r2SCAN gives Mg3Zr5 in I4/mmm a volume of the unit cell (16 atoms) of 358.6 Å³.

SevenNet-l3i5 (machine-learned potential) gives AuFe2Pt in P4/mmm a volume of the unit cell of 60.41 Å³, a number of atoms in the cell of 4 and a volume per atom of 15.10 Å³.

PBE0 gives C2LuNaO6 in C2/c a volume of the unit cell (Z = 4) of 480.4 Å³ and a volume per atom of 12.01 Å³.

r²SCAN+rVV10 predicts that RbSeS4 in P-1 has a volume of the unit cell (12 atoms) of 334.2 Å³ and a volume per atom of 27.85 Å³.

HISS predicts that CoNi6Pt in P-6m2 has a volume of the unit cell of 101.8 Å³ and a number of atoms in the cell of 8.

r2SCAN predicts that Ca2CdSe6Zn3 in P3m1 has a volume of the unit cell of 330.2 Å³ and a number of atoms in the cell of 12.

r2SCAN predicts that Al6Ba5 in P-6m2 has a volume of the unit cell of 359.1 Å³ and a number of formula units Z of 1.

HSE06 predicts that Be3Fe in P4/mmm (remark: not the ground state; doubtful: it relaxed to a cell whose proportions differ from the given one's by over 8%) has a volume of the unit cell (Z = 1) of 35.09 Å³.

r²SCANh gives In26BN27 in F-43m a volume of the unit cell (216 atoms) of 3240 Å³.

MACE-MPA-0 (machine-learned potential) predicts that Ge2HfV2Zr in I4mm has a volume of the unit cell of 202.8 Å³ and a number of atoms in the cell of 12.

PBEsol gives CuNb6Ni2Pt3 in C2/m a volume of the unit cell of 359.7 Å³ and a number of formula units Z of 2.

PET-OMAD-S (machine-learned potential) predicts that MoNb2W in F-43m has a volume of the unit cell of 262.2 Å³ and a number of formula units Z of 4.

r2SCAN gives MgTi3O in P4/mmm a volume of the unit cell of 73.60 Å³ and a number of formula units Z of 1.

r²SCAN+rVV10 predicts that As3Mn3Mo in C2/m has a volume of the unit cell (Z = 20) of 2265 Å³.

r2SCAN gives NaGdI4 in P2/c a volume of the unit cell of 503.0 Å³ and a number of atoms in the cell of 12.

SevenNet-l3i5 (machine-learned potential) gives BiFeV in F-43m a volume of the unit cell (Z = 4) of 207.7 Å³.